Computed values

BaB2Se4 (Cccm, #66), Ba self-interstitial (Ba_i) / r²SCAN+rVV10 with HSE06 band edges (remark: further charges may be stable) / unpaired electrons (charge +2) 0.00 / unpaired electrons (charge +1) 1